DFT results

## MoW2NbSe8 (Cm), neutral Nb antisite on the W site (site 2 of 2), supercell size: 24 atoms, reference: pure elements
r²SCAN+D3(BJ) results
defect formation energy: -1.0 eV

## FeTe2 (Pa-3), neutral Te vacancy, Te-rich
r2SCAN results
defect formation energy: 1.4 eV

## Sc5Co2As (Fmmm), neutral As-on-Co antisite, 32-atom cell, from the pure elements
r²SCAN+rVV10 results
defect formation energy: -3.0 eV

## BiTeO4 (Cc), neutral Te antisite on the Bi site (8-fold site), supercell size: 24 atoms, reference: pure elements
MS0 results
remark: doubtful: it includes the strain energy of another functional's geometry
defect formation energy: 2.3 eV

## HfPtS2Se2 (P-3m1), neutral Pt-on-Se antisite, 24-atom cell, from the pure elements
LDA results
remark: doubtful: it includes the strain energy of another functional's geometry
defect formation energy: 2.1 eV

## AlRu2La2 (Immm), neutral La antisite on the Al site, supercell size: 35 atoms, reference: pure elements
r2SCAN results
defect formation energy: 1.0 eV